Within DFT-HSE06, cubic BiFeO6RaSr (No. 216) is found to have a theoretical band gap of 1.1 eV.